Computed values

LaMg6Ga2 in P4/mmm, (112) surface
functional: RPBE
remark: on (112), next to Ga, La and Mg
barrier to splitting gaseous H2 in RPBE: 0.25 eV
transition-state energy for splitting H2 in RPBE: 0.25 eV
energy of H2's fragments side by side in RPBE: -0.40 eV